* ScCuSrTe₃ (Cmcm, No. 63): r2SCAN+rVV10 magnetic moment 0.0 μB per atom
* YFrSe₄ (P4/nbm, No. 125): r2SCAN+rVV10 field gradient Vzz (Fr) -27.5 ×10²¹ V/m², field gradient's asymmetry (Fr) 0.00, field gradient Vzz (Y) 1.88 ×10²¹ V/m², field gradient's asymmetry (Y) 0.00, field gradient Vzz (Se) 54.7 ×10²¹ V/m², field gradient's asymmetry (Se) 0.09
* Ru₁₂Sc₂Si₇ (P-6, No. 174): DFT (r2SCAN) permittivity at 633 nm (ε1) 1.4, permittivity at 633 nm (ε2) 24
* CaGe₂O₅ (P-1, No. 2): GW (G0W0@r2SCAN) calculated least direct gap 5.51 eV, quasiparticle weight at valence top 0.78, quasiparticle weight at conduction bottom 0.84, calculated band gap with spin-orbit coupling 5.47 eV, calculated least direct gap with spin-orbit coupling 5.51 eV
* 3C-SiC (F-43m), Mg on Si's site, in the growth that favours it most: r2SCAN with HSE06 band edges (remark: further charges may be stable) formation energy with Fermi level in mid gap 4.01 eV
* C₁₈H₁₆S₂ (P2₁/c, No. 14): rVV10 (remark: without LO-TO splitting) highest zone-center phonon 3107 cm⁻¹
* InAgSeS (Cc, No. 9): HSE06 + spin-orbit coupling undoped Seebeck coefficient (best conducting, 900 K) -491 μV/K, undoped Seebeck coefficient (second, 900 K) -489 μV/K, undoped Seebeck coefficient (third, 900 K) -519 μV/K
* SrBa₂O₃ (Immm, No. 71), absolute temperature 300 K: DFT (r2SCAN) frequency below which heat is carried (50%) 51 cm-1, frequency below which heat is carried (90%) 245 cm-1
* Hf2TiPd4P4 (Pm): PET-OMAD-S (machine-learned potential) bulk modulus 153 GPa
* Sn₃La₁₀Sb₃ (P-62m, No. 189): DFT (r2SCAN) Curie temperature 394 K, mean field temperature 725 K, Curie Weiss temperature 700 K, magnon bandwidth 847 meV
* NaZn₂HP₂O₈ (P-1, No. 2), electron transport: r2SCAN + spin-orbit coupling Seebeck coefficient at 600 K (doping 1e+18 per cm³) -498 μV/K, Seebeck coefficient at 600 K (doping 1e+19 per cm³) -302 μV/K, Seebeck coefficient at 600 K (doping 1e+20 per cm³) -128 μV/K
* Sr₃P₄(010) (Fdd2)/Ba₄Sb₂O(001) (I4/mmm) heterointerface: r2SCAN+rVV10 with HSE06 band edges valence offset (film less substrate) -0.24 eV, conduction offset (film less substrate) 0.31 eV
* CoLiF₆ (P-1, No. 2): r2SCAN+U distance to the next valence band of its spin 0.20 eV
* Na2YScS4 (P2/m): DFT (r2SCAN) energy above hull 13 meV/atom, cohesive energy 4.83 eV/atom, density 2.99 g/cm³
* Ir₂Nb₂La (Fmmm, No. 69): hybrid DFT (HSE06) density of states within about 0.4 eV of the Fermi level 0.504 states/eV per atom, highest zone-centre vibration of the computed cell 288.7 cm⁻¹
* Pd₂YF₈ (C2/m, No. 12): DFT (r2SCAN) largest spin moment within a sphere 0.30 μB